compound	symmetry	system	functional	remark	result
AlNb(PO₄)₂(SO₄)	Cc, monoclinic	-	r²SCAN	-	phonon cut-off frequency ν_max 1359 cm^-1; highest zone-center longitudinal optical phonon frequency 1359 cm^-1; mean phonon frequency 529 cm^-1; Debye characteristic temperature from the first moment of the phonon spectrum 1014 K; width of the widest forbidden frequency range between phonon bands 156 cm^-1; zero-point vibrational energy (ZPVE) 98.3 meV atom⁻¹
RbK(OH)Cl	P2₁/m, monoclinic	-	r²SCAN	-	distance to the convex hull 19 meV atom⁻¹; cohesive energy per atom 3.35 eV/atom; mass density 2.63 g/cc
CaF2	Fm-3m	Br migration by the interstitial mechanism, fluorite-type, charge +1	HSE	-	energy barrier for three-dimensional migration 1.17 eV
BaPdAs	P6₃/mmc, hexagonal	-	r²SCAN+rVV10	-	hyperbolic bandwidth 0.55 eV; mean imaginary dielectric constant ε₂ due to interband transitions at wavelengths of 800 to 2500 nm 11
film of cubic RbF(100) on cubic NaCl(100)	-	-	r²SCAN+rVV10	-	interfacial work of separation 0.384 J/m2; shortest film–substrate distance 2.65 angstrom; dipole potential step across the interface -1.82 eV
BeAl2SiN4	I-42m	Al on Si's site	r²SCAN with HSE06 band edges	further charges may be stable	acceptor level (0/-) above E_v 0.90 eV; acceptor level (0/-) below E_c 3.79 eV
Ba3Al2S6	C2/c	at 300 K	r²SCAN+rVV10	-	lattice thermal conductivity along the a axis within a single 100 nm grain 1.0 W/m-K; b-axis κ_ph within one 100 nm crystallite 0.61 W/m-K; c-axis lattice thermal conductivity of a single 100 nm grain 0.85 W/m-K
alpha-aluminum trifluoride	R3̄c, rhombohedral	(101̄0)-oriented surface, F termination above AlF	r²SCAN	-	E − E_VBM of occupied surface states 1.64 eV; bulk CBM minus lowest unoccupied surface-state energy 0.16 eV; mean tensile surface stress (τ_11 + τ_22)/2 -0.5 N/m